Calculated properties

| Crystal | Symmetry | Theory | Remark | Result |
|---|---|---|---|---|
| Na₂SiO₂(OH)₂ | C2 | r²SCAN | - | unit-cell volume (Z = 2) 184.5 Å³ |
| η-AuSn4 | Ccce | LDA | - | unit cell volume (Z = 4) 481.7 Å³ |
| Zn₂Sn₂AsBi₃ | C2 | GGA-PBEsol | - | volume of the conventional unit cell (16 atoms) 504.8 Å³; volume per atom 31.55 Å³ |
| Pb₂Si₃C₃Sn₂ | R3m | PET-OMat-S (machine-learned potential) | - | cell volume (hexagonal axes, Z = 3) 559.0 Å³ |
| Ti₂Ni₂Cu₂Al₉ intermetallic | P3m1 | EAM (force field) | - | volume of the unit cell (15 atoms) 254.0 Å³ |
| hafnium zirconium oxide Hf₃ZrO₈ | I4̄2m | PET-OMAD-S (machine-learned potential) | - | conventional cell volume 262.1 Å³; number of formula units Z 2 |
| Sr2OI2 | Ibam | GGA-PBEsol | - | cell volume 613.7 Å³; number of formula units Z 4 |
| Ca₂Ag intermetallic | I4/mmm | r²SCAN | - | volume of the conventional unit cell 185.3 Å³; number of atoms in the cell 6 |
| titanium zinc carbide Ti₂Zn₂C | R3̄m | r²SCAN | - | cell volume (hexagonal axes) 209.7 Å³; number of atoms in the cell 15 |
| copper iron aluminum oxide Cu₂FeAlO₄ | P3̄m1 | rigid-ion Morse (force field) | - | volume of the unit cell 83.39 Å³; number of formula units Z 1 |
| strontium tantalum nitride Sr₂TaN₃ | C2/c | r²SCAN | - | volume of the conventional unit cell (48 atoms) 853.4 Å³ |
| LiCu2Si | Fm-3m | r²SCAN | - | cell volume V 185.3 Å³; number of atoms in the cell 16 |
| ZrAgIn2 | P4/mmm | GGA-PBEsol | - | cell volume V (4 atoms) 80.66 Å³ |
| Cu2SeBr | I-42d | HSE06+D3 | - | volume of the conventional unit cell 338.2 Å³; number of atoms in the cell 16 |
| silver gold antimonide AgAuSb | P4/nmm | PET-MAD-S 1.6 (machine-learned potential) | - | unit cell volume 129.7 Å³; number of formula units Z 2 |
| Ti2VB8 | C2/m | r²SCAN | - | unit cell volume (Z = 2) 175.8 Å³ |
| spinel cadmium indium sulfide | - | GGA-PBEsol | - | unit-cell volume 1279 Å³; number of formula units Z 8 |
| BiSb3Te4S2 | Pm | LDA | - | unit cell volume 285.4 Å³; number of formula units Z 1 |
| magnesium molybdenum oxide Mg₃MoO₆ | R3 | MACE-MPA-0 (machine-learned potential) | - | unit cell volume (hexagonal axes) 329.1 Å³; number of atoms in the cell 30; volume per atom 10.97 Å³ |
| Cu₂Al₃ intermetallic | P3̄m1 | PET-OMAD-S (machine-learned potential) | - | cell volume 72.46 Å³; number of formula units Z 1 |
| cesium silver chromium sulfide Cs₂Ag₂CrS₄ | Ibam | r2SCAN+rVV10 | - | unit cell volume 929.2 Å³; number of atoms in the cell 36; volume per atom 25.81 Å³ |
| Cr2P | I41/amd | GGA-PBE | doubtful | unit cell volume (Z = 4) 152.2 Å³ |
| BeZnSeTe | Ima2 | r²SCAN | - | unit cell volume 725.1 Å³; number of atoms in the cell 32 |
| Mo₃Cd intermetallic | Pm3̄n | r²SCAN | - | volume of the unit cell 130.0 Å³; number of atoms in the cell 8 |
| lanthanum bismuth oxide La₂BiO₃ | C2/m | GGA-PBEsol | - | volume of the conventional unit cell (12 atoms) 267.6 Å³ |
| calcium manganese oxide CaMn₆O₁₀ | C2 | PBE+U | - | unit cell volume (34 atoms) 428.7 Å³ |
| B-type terbium(III) oxide | - | r²SCAN | - | conventional cell volume (30 atoms) 418.8 Å³; volume per atom 13.96 Å³ |
| SrCdInGa₂ intermetallic | I4̄m2 | r²SCAN | - | unit cell volume (Z = 2) 237.5 Å³ |
| ruthenium zirconium nitride RuZrN₂ | P6̄m2 | GGA-PBE | - | volume of the conventional unit cell 44.62 Å³; number of formula units Z 1 |
| B2 cesium bromide | - | GGA-PBE | - | cell volume V 84.76 Å³; number of formula units Z 1 |
| Lu₃InC₆N₁₂ | R3 | r²SCAN | - | cell volume V (hexagonal axes, Z = 3) 985.1 Å³ |
| lanthanum yttrium scandium oxide La₂YScO₆ | R3 | r2SCAN+D3(BJ) | - | conventional cell volume (hexagonal axes, Z = 3) 450.8 Å³ |